## Sr2NdMn2O7 [I4/mmm]
r2SCAN meta-GGA results
unit cell volume: 294.7 Å³
number of atoms in the cell: 24

## KLiTlF5 [C2/c]
r2SCAN meta-GGA results
unit cell volume (Z = 4): 524.5 Å³

## ScCo2C2 [P63/mmc]
r2SCAN meta-GGA results
unit cell volume (Z = 2): 100.3 Å³
volume per atom: 10.03 Å³

## Cd4SSe2Te [Amm2]
r2SCAN meta-GGA results
unit cell volume (16 atoms): 471.3 Å³
volume per atom: 29.46 Å³

## monoclinic Y2WO6
r2SCAN meta-GGA results
unit cell volume (36 atoms): 447.8 Å³

## Bi2FeGaO6 [P1]
r2SCAN meta-GGA results
unit cell volume (Z = 1): 133.5 Å³
volume per atom: 13.35 Å³

## cubic perovskite BaVO3
r2SCAN meta-GGA results
unit cell volume (Z = 1): 60.95 Å³
volume per atom: 12.19 Å³

## NaGdSe2 [R-3m]
DFT (PBE) results
unit cell volume (hexagonal axes, 12 atoms): 319.4 Å³

## Zr2Ni3In5 [Cmc21]
r2SCAN meta-GGA results
unit cell volume (40 atoms): 735.2 Å³
volume per atom: 18.38 Å³

## AuCuF6 [R-3]
DFT-LDA results
remark: doubtful: it relaxed to a cell whose proportions differ from the given one's by over 8%
unit cell volume (hexagonal axes): 281.1 Å³
number of atoms in the cell: 24
volume per atom: 11.71 Å³

## cubic perovskite SrFeO3
WC results
unit cell volume (Z = 1): 55.08 Å³

## Sr3MgO4 [Pm-3m]
rigid-ion Morse (force field) results
unit cell volume: 125.1 Å³
number of formula units Z: 1